First-principles data

When AuBiS₂ in #166 is calculated with r2SCAN meta-GGA, the volume of the unit cell (hexagonal axes, 12 atoms) is 343.2 Å³.
We ran r2SCAN meta-GGA on GeHfPd in #129 and found that its unit cell volume (6 atoms) is 108.5 Å³ and its volume per atom is 18.09 Å³.
We ran SevenNet-0 (machine-learned potential) on Ba₂I₂MgS₂ in #139 and found that its unit cell volume (14 atoms) is 465.5 Å³.
We ran r2SCAN meta-GGA on MnTi15S32 in Cm and found that its unit cell volume (96 atoms) is 1884 Å³ and its volume per atom is 19.62 Å³.
When Al₂SiZr in #139 is calculated with MS1, the cell volume (Z = 2) is 134.4 Å³.
When Ga₂NiPt₅ in #55 is calculated with r2SCAN meta-GGA, the cell volume V (16 atoms) is 230.4 Å³.
When N₃Sc₂Y in #164 is calculated with PET-OMAD-S (machine-learned potential), the unit cell volume (Z = 1) is 73.00 Å³ and the volume per atom is 12.17 Å³.
When BaPbS₄Sr₂ in #10 is calculated with r2SCAN meta-GGA, the unit cell volume is 230.2 Å³ and the number of formula units Z is 1.
We ran r2SCAN+SOC on NaTh in #65 and found that its unit cell volume is 134.3 Å³ and its number of formula units Z is 2.
We ran DFT (PBE) on LaNaSeTe in #160 and found that its volume of the conventional unit cell (hexagonal axes, 12 atoms) is 383.1 Å³.
We ran PET-OMat-S (machine-learned potential) on MoRb₄S₄ in #215 and found that its unit cell volume is 309.8 Å³, its number of formula units Z is 1 and its volume per atom is 34.43 Å³.
We ran r2SCAN meta-GGA on alpha-F₃Fe (remark: not the ground state) and found that its unit cell volume (hexagonal axes) is 299.1 Å³ and its number of formula units Z is 6.
We ran DFT (PBEsol) on LaMo₅O₈ in #14 and found that its unit cell volume is 635.6 Å³ and its number of formula units Z is 4.
We ran r2SCAN+D3(BJ) on Hf3ZrS4Se4 in P-3m1 and found that its volume of the conventional unit cell (12 atoms) is 284.7 Å³.
When C15 TaV₂ is calculated with MS2, the unit-cell volume (Z = 8) is 353.3 Å³.
We ran r2SCAN+SOC on CaN₂SrZn in #107 and found that its unit cell volume is 175.7 Å³, its number of formula units Z is 2 and its volume per atom is 17.57 Å³.